{"compound": "ZrW2Se4Te2", "space_group": "P3m1", "method": "r²SCAN+rVV10", "cell volume [Å³]": 212.2, "number of formula units Z": 1, "volume per atom [Å³]": 23.58}
{"compound": "H5NBr2", "space_group": "Imm2", "method": "r²SCAN+D3(BJ)", "cell volume (16 atoms) [Å³]": 252.2}
{"compound": "C40 tungsten silicide", "method": "PBE", "cell volume [Å³]": 122.4, "number of formula units Z": 3, "volume per atom [Å³]": 13.60}
{"compound": "MgSO3", "space_group": "P21/c", "method": "r²SCAN", "cell volume [Å³]": 498.8, "number of formula units Z": 8}
{"compound": "Cs3Cu2AlSn2S8", "space_group": "P422", "method": "HSE06", "cell volume [Å³]": 981.8, "number of formula units Z": 2}
{"compound": "Cd8SeTe7", "space_group": "P-42m", "method": "N12", "cell volume [Å³]": 541.4, "number of formula units Z": 1}
{"compound": "bcc elemental lithium", "method": "r²SCAN", "cell volume (2 atoms) [Å³]": 41.88, "volume per atom [Å³]": 20.94}
{"compound": "Mo2BaN4", "space_group": "I422", "method": "r²SCAN", "cell volume (Z = 2) [Å³]": 265.6}
{"compound": "wurtzite CdO", "space_group": "P63mc", "method": "PET-OMAD-S (machine-learned potential)", "cell volume (Z = 2) [Å³]": 64.72}
{"compound": "Zr3InBa16O24", "space_group": "P1", "method": "r²SCAN0", "cell volume [Å³]": 799.5, "number of atoms in the cell": 44}
{"compound": "Zn4S2SeTe", "space_group": "R3m", "method": "r²SCAN", "cell volume (hexagonal axes) [Å³]": 446.5, "number of formula units Z": 3}
{"compound": "ordered SrMgAuSi1.5Ge0.5", "space_group": "C2", "method": "WC", "cell volume (20 atoms) [Å³]": 411.9}
{"compound": "Pb3Ge5", "space_group": "R3m", "method": "vdW-DF-C09", "cell volume (hexagonal axes, Z = 3) [Å³]": 686.4, "volume per atom [Å³]": 28.60}
{"compound": "Y2CaS4", "space_group": "Pnma", "method": "r²SCAN", "cell volume [Å³]": 665.3, "number of formula units Z": 4, "volume per atom [Å³]": 23.76}
{"compound": "TiSnSi2O8", "space_group": "Immm", "method": "PBE+U", "cell volume (24 atoms) [Å³]": 239.3}
{"compound": "EuGdCuTe3", "space_group": "Cmcm", "method": "PBE", "cell volume (24 atoms) [Å³]": 714.7, "volume per atom [Å³]": 29.78}